DFT results

According to r2SCAN+rVV10, C₁₅H₁₈N₂O₄S [P1̄] has a closest H–N contact distance of 1.03 Å, a closest C–H contact distance of 1.08 Å, a closest C–O contact distance of 1.22 Å, a closest C–N contact distance of 1.31 Å, a d_NN(C–C) of 1.38 Å and a closest C–S contact distance of 1.74 Å.